Task: estimate the PBEsol with the coupling to phonons result for PtCd in P4/mmm.
Answer: electronic specific heat coefficient γ 1.49 mJ/(mol K²)

Task: estimate the PBEsol with the coupling to phonons result for tetragonal Ti3Ta2Mo2Zn in P4/mmm, tetragonal.
Answer: electronic specific heat coefficient γ 50.07 mJ/(mol K²)